According to GLLB-SC, a nanosheet of trigonal HfSSe in P3m1, No. 156 (3-layer stack) has a theoretical Eg (direct) of 2.271 eV.